Sn3Cu2 in P6_3/mmc, no. 194
functional: DFT (r2SCAN)
unit cell volume (10 atoms): 206.8 Å³

cubic elpasolite FeNaCs2F6
functional: DFT-PBE
unit cell volume: 698.6 Å³
number of atoms in the cell: 40

Ga4IrCa in Cmcm, no. 63
functional: DFT (r2SCAN)
unit cell volume (Z = 4): 438.7 Å³

WMoSeS3 in Cm, no. 8
functional: rVV10
unit cell volume: 462.6 Å³
number of formula units Z: 4

In2Ga4Te5Se in Cm
functional: rev-vdW-DF2
unit cell volume: 752.2 Å³
number of atoms in the cell: 24

ordered Rb0.5K0.5PbBi in P3m1, no. 156
functional: DFT (r2SCAN)
unit cell volume: 248.4 Å³
number of atoms in the cell: 6
volume per atom: 41.40 Å³

Hg2STe in P3m1
functional: PBEsol+D3(BJ)
unit cell volume: 231.2 Å³
number of formula units Z: 2

Ru2GdB2 in Fddd, no. 70
functional: DFT-PBEsol
unit cell volume: 565.6 Å³
number of formula units Z: 8

HfMgNa2Te4 in P2/m, no. 10
functional: r2SCAN+rVV10
unit cell volume (8 atoms): 226.9 Å³

PtTi2 in I4/mmm, no. 139
functional: EAM (force field)
unit cell volume: 101.6 Å³
number of atoms in the cell: 6
volume per atom: 16.93 Å³

WMo2 in Cmmm
functional: EAM (force field)
unit cell volume (Z = 4): 189.7 Å³

MgSnO2 in R3m
functional: MACE-MPA-0 (machine-learned potential)
unit cell volume (hexagonal axes): 186.9 Å³
number of atoms in the cell: 12
volume per atom: 15.57 Å³